Calculations on SbH3C2O4F6 (Cc, #9) with r2SCAN+rVV10 yield an energy above the convex hull of 72 meV atom⁻¹, a cohesive energy of 4.33 eV/atom, a density of 3.13 g cm⁻³ and a formation energy with SOC of -1.709 eV/atom. With r2SCAN+rVV10, we obtain for Ag2 Ba1 Ge1 Se3 Te1 (P1, #1) an energy above the convex hull of 25 meV atom⁻¹, a cohesive energy of 3.67 eV/atom, a density of 5.93 g cm⁻³ and a formation energy with SOC of -0.766 eV/atom. Calculations on NdSmGeBr2 (P3m1) with r2SCAN+rVV10 (remark: 4f levels left out) yield an energy above the convex hull of 1 meV atom⁻¹ and a density of 5.69 g cm⁻³. Calculations on Bi4(P2Se6)3 (P-1) with r2SCAN+rVV10 yield an energy above the convex hull of 0.0 meV atom⁻¹, a cohesive energy of 3.11 eV/atom, a density of 5.45 g cm⁻³ and a formation energy with SOC of -0.208 eV/atom. With r2SCAN+U, we obtain for Ba2 Ce1 F8 Na1 (I-4m2, #119) an energy above the convex hull of 48 meV atom⁻¹ and a density of 4.66 g cm⁻³. With r2SCAN+rVV10, we obtain for C13H20O5 (P21, #4) an energy above the convex hull of 170 meV atom⁻¹, a cohesive energy of 4.58 eV/atom and a density of 1.41 g cm⁻³. With r2SCAN+rVV10, we obtain for C2H10N2OS3W (P21/c) an energy above the convex hull of 56 meV atom⁻¹, a cohesive energy of 4.10 eV/atom, a density of 2.76 g cm⁻³ and a formation energy with SOC of -0.472 eV/atom. Calculations on Co2 Cs1 F9 Ra2 (R3m, #160) with r2SCAN+U yield an energy above the convex hull of 0.0 meV atom⁻¹, a density of 6.52 g cm⁻³ and a formation energy with SOC of -3.220 eV/atom.